Calculated properties

We ran r2SCAN meta-GGA on RhInZnO₄ (space group Imma, orthorhombic) and found that its maximum polar LO phonon wavenumber is 640 cm^-1.